Simulation summary

MgCd2WN4 (I-42m, #121) was studied in PET-MAD-S 1.6 (machine-learned potential), where its lowest optical phonon at the zone centre (negative if imaginary) equals 114.6 cm⁻¹, its mean lattice thermal conductivity at 300 K equals 19.70 W/(m K), its lattice thermal conductivity across the c axis at 300 K equals 19.80 W/(m K), its lattice thermal conductivity along the c axis at 300 K equals 19.48 W/(m K) and its mean lattice thermal conductivity at 300 K with a single isotope of each element equals 20.51 W/(m K). Mn3Pt12Cu (P4/mmm) was studied in SevenNet-0 (machine-learned potential), where its lowest optical phonon at the zone centre (negative if imaginary) equals 33.13 cm⁻¹. K2CaSn2S4 (C2/m, #12) was studied in r2SCAN meta-GGA, where its lowest optical phonon at the zone centre (negative if imaginary) equals 50.26 cm⁻¹. Ta2Si (I4/mcm, #140) ((110) in-plane biaxial strain of -1.2%) was studied in r2SCAN meta-GGA, where its lowest optical phonon at the zone centre (negative if imaginary) equals 117.0 cm⁻¹. Cu4SSeTe2 (P3m1, #156) ((10-10) in-plane biaxial strain of +2%) was studied in MACE-MPA-0 (machine-learned potential), where its lowest optical phonon at the zone centre (negative if imaginary) equals 33.23 cm⁻¹. Within DFT (PBEsol), ZnAl2ZrN4 (Pm, #6) is found to have a lowest optical phonon at the zone centre (negative if imaginary) of 128.8 cm⁻¹, a mean electronic relative permittivity of 6.244 and a long-wavelength refractive index (mean over directions) of 2.499. Within DFT-LDA, CsNa2SbO4 (I-42m, #121) is found to have a lowest optical phonon at the zone centre (negative if imaginary) of 91.61 cm⁻¹, a mean electronic relative permittivity of 3.119, a long-wavelength refractive index (mean over directions) of 1.766 and a birefringence (extraordinary less ordinary index) of 0.018. Within SevenNet-l3i5 (machine-learned potential), V2Ir3Al (P4/mmm, #123) is found to have a lowest optical phonon at the zone centre (negative if imaginary) of 53.53 cm⁻¹. Sr2SCl2 (R-3m, #166) (lattice parameters set to Sr2SBr2 values) was studied in vdW-DF3-opt2, where its lowest optical phonon at the zone centre (negative if imaginary) equals 64.42 cm⁻¹. Within PET-OMat-S (machine-learned potential), VWAgPt (Pmmm, #47) is found to have a lowest optical phonon at the zone centre (negative if imaginary) of 79.70 cm⁻¹. Hf3NbNi2 (Fmm2, #42) was studied in DFT (PBEsol), where its lowest optical phonon at the zone centre (negative if imaginary) equals 99.57 cm⁻¹. Within CHGNet 0.3.0 (machine-learned potential), Co3Al2Ge2 (Immm) (+1% biaxial strain in the (100) plane) is found to have a lowest optical phonon at the zone centre (negative if imaginary) of 53.42 cm⁻¹. Within DFT (PBEsol), NbZr4Zn3 (P4/mmm, #123) is found to have a lowest optical phonon at the zone centre (negative if imaginary) of 72.99 cm⁻¹, a resistivity from phonons at 300 K (in the basal plane) of 41.66 μΩ cm, a resistivity from phonons at 300 K (along c) of 119.5 μΩ cm, an electron-phonon coupling constant λ of 0.695 and an electrons' mean free path at 300 K of 2.804 nm. SrTiPt2In (I-4m2, #119) (lattice parameters set to SrTiPt2Al values) was studied in DFT (PBEsol), where its lowest optical phonon at the zone centre (negative if imaginary) equals 81.40 cm⁻¹. K2GaYO4 (P2/m, #10) was studied in r2SCAN meta-GGA (remark: doubtful: two programs disagree under PBEsol), where its lowest optical phonon at the zone centre (negative if imaginary) equals -32.36 cm⁻¹. Within DFT (PBEsol), Sc4Ir3 (R-3m, #166) is found to have a lowest optical phonon at the zone centre (negative if imaginary) of 85.91 cm⁻¹. Within r2SCAN meta-GGA, Hf4PtZn (Cmmm) is found to have a lowest optical phonon at the zone centre (negative if imaginary) of 53.12 cm⁻¹. In3Ga2P4Sb (Cm, #8) was studied in HSE06 hybrid DFT, where its lowest optical phonon at the zone centre (negative if imaginary) equals 60.73 cm⁻¹. SrCuAsF (P4/nmm) (+2.25% shear strain between [100] and [001]) was studied in SevenNet-0 (machine-learned potential), where its lowest optical phonon at the zone centre (negative if imaginary) equals 56.46 cm⁻¹. Within MACE-MPA-0 (machine-learned potential), NbW3CN3 (Amm2) is found to have a lowest optical phonon at the zone centre (negative if imaginary) of 104.8 cm⁻¹. LiZrIrPb (F-43m, #216) was studied in HSE06 hybrid DFT, where its lowest optical phonon at the zone centre (negative if imaginary) equals 136.9 cm⁻¹. Within DFT (PBEsol), CaAg2Zn2 (I4/mmm, #139) is found to have a lowest optical phonon at the zone centre (negative if imaginary) of 89.18 cm⁻¹. When unstrained Al2O3 (phase not stated) is measured, the thermal conductivity is 40 W/(m K) (273.2 K, typical value). Within DFT (PBEsol), θ-Al2O3 (uniaxial strain ∥ [100]: +2.4%) is found to have a lowest optical phonon at the zone centre (negative if imaginary) of 182.0 cm⁻¹, a mean lattice thermal conductivity at 300 K of 34.90 W/(m K) and a mean lattice thermal conductivity at 300 K with a single isotope of each element of 34.96 W/(m K). Within SevenNet-l3i5 (machine-learned potential), Ca3SeO6 (R-3, #148) is found to have a lowest optical phonon at the zone centre (negative if imaginary) of 137.9 cm⁻¹.